compound  symmetry  case  theory  ω at 50% κ_ph accumulation [cm^-1]  ω at 90% κ_ph accumulation [cm^-1]
chalcopyrite lithium indium telluride  -  300 K  r2SCAN+rVV10  25  55
BaBi2Mo4O16  C2/c  300 K  DFT (r2SCAN)  37  272
BaLa2S4  Pnma  600 K  r2SCAN+rVV10  41  103
TeO3 (tellurium trioxide)  Pnma  600 K  DFT (r2SCAN)  107  177
monoclinic Cu2SiS3  Cc  300 K  DFT (r2SCAN)  38  64
Mn4Nb2O9  P-3c1  at 300 K  r2SCAN+U  64  159
La4Si2O7S3  I41/amd  600 K  DFT (r2SCAN)  46  198
SrCu3O4  Cmmm  at 600 K  DFT (r2SCAN)  75  257
K2SiAs2  Ibam  600 K  r2SCAN+rVV10  40  185
InRhF6  R-3  600 K  DFT (r2SCAN)  57  137
Ca2MgBiSb  Cmc21  300 K  r2SCAN+rVV10  31  110
monoclinic samarium orthophosphate  -  300 K  DFT (r2SCAN)  62  210